Calculated properties

r2SCAN run on tetragonal intermetallic Ru2GaAl in P4/mmm, at the lattice parameters of Co2GaAl finished: average distance from each atom to its closest neighbor = 2.452 Å, mean Ru-site bond distance (CN = 8) = 2.454 Å
rMS-RPBEl run on rhombohedral intermetallic Ru2Pt in R32 finished: electronic density of states near the Fermi level (within about 0.2 eV) = 1.066 states/eV per atom
r²SCAN with spin–orbit coupling run on CrZrSe3 in R-3 finished: orbital magnetic moment of selenium with spins along c = 0.003 μ_B, selenium orbital moment m_orb for S ∥ a = 0.003 μ_B
Stillinger-Weber (force field) run on Cd2Zn3SeSTe3 in Cm finished: E_rel (reference: Cm ordering, 67% unlike pairs) = -3.805 meV/atom
r2SCAN run on Pd6CuAg in P4/mmm finished: B = 167 GPa
r2SCAN run on orthorhombic intermetallic Ni5Ag3 in Cmmm finished: density of states at the Fermi level = 0.82 per eV per atom
r2SCAN run on BaSn2F11 in Cmmm finished: total spin magnetic moment with spin-orbit coupling = 1.00 μB per formula unit
r²SCAN+D3(BJ)+SOC run on monoclinic Ga4 S3 Te3 in Cm, sheet, 1 ML finished: WF = 4.95 eV
r2SCAN run on orthorhombic tungsten manganese boride (WMn2B4) in Immm, +1.5% biaxial strain parallel to (010) (remark: doubtful) finished: mean atomic volume = 8.7 Å³/atom
r2SCAN run on monoclinic strontium gallium oxide (SrGa2O4) in P2_1/c finished: εs = 11.3; vs expt.: static permittivity = 9.2 (ceramic, microwave frequency, sintered at 1275 C)
r2SCAN run on trigonal Ac1 In1 O6 Te1 in P-31c finished: average Bader volume per In atom = 11.8 Å3, average Bader volume per Ac atom = 23.0 Å3, average Bader volume per Te atom = 8.5 Å3, average Bader volume per O atom = 15.4 Å3
r2SCAN run on rhombohedral sodium cerium tin sulfide (Na4Ce3SnS8) in R-3m finished: average Bader volume per Na atom = 9.7 Å3, average Bader volume per Ce atom = 19.7 Å3, average Bader volume per Sn atom = 22.0 Å3, average Bader volume per S atom = 33.7 Å3
r2SCAN run on tetragonal Al1 Cu2 Hf2 In1 Pd2 in P-4m2 finished: shear elastic modulus = 45.8 GPa, E = 125 GPa, Poisson ratio = 0.36, density = 10.8 g/cm³, B = 153 GPa, universal anisotropy = 2.1
HSE06 run on monoclinic sodium gadolinium tungsten oxide (NaGd2WO6) in C2/m finished: computed E_gap = 1.92 eV
PBEsol+DMFT run on monoclinic rhodium manganese nickel selenide (RhMnNi2Se8) in C2/m, at 1 GPa (remark: not the ground state) finished: largest paramagnetic-state d-shell local moment at long times = 3.156 μ_B, maximum short-time (τ = 0) d-shell moment = 3.398 μ_B
r2SCAN run on CaLaNi2In4 in Amm2 finished: average interband contribution to Im(ε) in the 800–2500 nm range = 33
r²SCAN+SOC run on Hf4ZrCu in P4/mmm finished: electronic density of states near the Fermi level (within about 0.2 eV) = 0.997 states/eV per atom
r²SCAN+rVV10 with HSE06 band edges run on ZnIn2TeSe3 in P1, F on Se's site, site 1a at 0.65 0.62 0.75, in the growth that favours it most finished: formation energy ΔEf with the Fermi level at the center of the bandgap = 1.17 eV
r2SCAN run on tetragonal lanthanum indium antimonide (La5In2Sb) in I4/mcm finished: ωp = 1.78 eV, root mean square (RMS) electron velocity on the Fermi surface = 2.06 ×10⁵ m/s, λ × ρ0 = 34.8 ×10⁻¹⁶ Ω m², ωp,min = 1.53 eV, maximum plasma frequency = 2.20 eV, figure of merit ρλ along the optimal transport axis = 24.6 ×10⁻¹⁶ Ω m²
HSE06 run on tetragonal hafnium selenide (Hf5Se4) in I4/m, neutral selenium vacancy defect, Hf-rich environment, 27 atoms per supercell (remark: doubtful: it includes the strain energy of another functional's geometry) finished: formation energy = 1.84 eV
r2SCAN run on Cu3Ag in Cmmm finished: worst-axis ρ0λ = 8.52 ×10⁻¹⁶ Ω m²
mBEEF run on Hf7Mo in P4/mmm (remark: doubtful: it includes the strain energy of another functional's geometry) finished: E_f = 0.12 eV atom⁻¹
r²SCAN shifted to the HSE06 gap with spin–orbit coupling run on tetragonal Ag1 Bi1 O1 Te1 in P4/nmm finished: n(0) = 4.05, ε∞ = 16.4, 589 nm refractive index = 4.09, long-wavelength refractive-index anisotropy = 0.309, birefringence Δn at 589 nm = 0.909, threshold energy for direct absorption of 1 per micrometer = 0.65 eV
r²SCAN+D3(BJ) run on rhombohedral Br1 H6 I1 S2 in R3m (remark: doubtful: it relaxed to a cell whose proportions differ from the given one's by over 8%) finished: me* = 0.70 m₀
r²SCAN+rVV10 with HSE06 band edges run on C16H12K2O6 in P21/c, N on O's site, site 4e at 0.42 0.24 0.42, in equilibrium with the phases into which the crystal would decompose finished: formation energy in the 0 charge state with the Fermi level at the valence band maximum = 1.18 eV, formation energy in the -1 charge state with the Fermi level at the valence band maximum = 3.84 eV
r2SCAN run on trigonal C1 Cr6 N2 in P-31m, dilute oxygen at the nitrogen position finished: E_sol at the solubility limit = 1.15 eV, ΔV = 2.0 Å³ per solute atom
r2SCAN run on InGa4Al in C2/m finished: average Bader volume per In atom = 24.1 Å3, average Bader volume per Ga atom = 21.3 Å3, average Bader volume per Al atom = 14.7 Å3
r²SCAN shifted to the HSE06 gap run on hexagonal zinc tungsten nitride (ZnWN2) in P6_3/mmc finished: n(0) = 3.29, ε∞ = 10.8, 589 nm refractive index = 3.64, long-wavelength refractive-index anisotropy = 0.539, birefringence Δn at 589 nm = 0.796, threshold energy for direct absorption of 1 per micrometer = 2.38 eV
r2SCAN run on hexagonal intermetallic Zr2Fe3Sn in P6_3/mmc finished: average net Bader charge per Zr atom = 1.30 e, average net Bader charge per Fe atom = -0.55 e, average net Bader charge per Sn atom = -0.93 e
HSE03 run on Li8Al in I4/mmm finished: computed E_gap = 0.00 eV
r2SCAN run on orthorhombic strontium palladium rhodium nitride (Sr2PdRhN2) in Pmmm finished: density of states at the Fermi level = 0.36 per eV per atom
r2SCAN run on trigonal tungsten molybdenum carbide (WMoC) in P-3m1, (10-10) face, slab thickness = 10.5 Å finished: WF = 3.83 eV